crystal, symmetry, functional, ħω_p [eV], "v_F,rms [×10⁶ m/s]", N_↑(E_F) + N_↓(E_F) [per eV per atom], electron–phonon mass-enhancement parameter λ, λ_tr, median phonon energy weighted by α_tr²F(ω)/ω [meV]
Zn2PtMg, I4/mmm, r2SCAN meta-GGA, 6.7, 1.09, 0.21, 0.30, 0.32, 9.9